First-principles data

Compound	Symmetry	Method	Result
LiAgF2	I-42d	DFT-PBE	cell parameter a 5.193 Å; ρ_calc 4.589 g/cm3; mean nearest-neighbour distance 2.002 Å; average distance between Ag and its 4 nearest neighbours 2.382 Å
tetragonal ordered AlAs0.5Sb0.5	P-4m2, #115	DFT-PBEsol	cell parameter a 4.183 Å; c-axis length 5.921 Å; ρ_calc 4.018 g/cm3; mean nearest-neighbour distance 2.532 Å; minimum first-shell distance around Al 2.500 Å; longest Al bond length in the first coordination shell 2.628 Å